Computed values

compound  space group  case  method  result
SrCa2HgF8  Pmmm  -  DFT-r2SCAN  density-of-states mass of conduction electrons 0.89 m_e; effective DOS Nc (T = 300 K) 2.1e+19 cm⁻³; spacing of the two lowest CBs 3.90 eV; effective mass of a hole (m*h) 4.3 m_e; DOS effective mass m*_DOS (holes) 6.2 m_e; NV (300 K) 3.9e+20 cm⁻³
stibnite Sb2S3  No. 62  arsenic substitutional on sulfur (2-fold site), on 1 of 24 sublattice sites  rVV10  substitution energy 1.62 eV